| compound | space group | theory | conventional cell volume [Å³] | number of formula units Z |
|---|---|---|---|---|
| Ca2AgSi3 | No. 69 | r²SCAN | 1031 | 8 |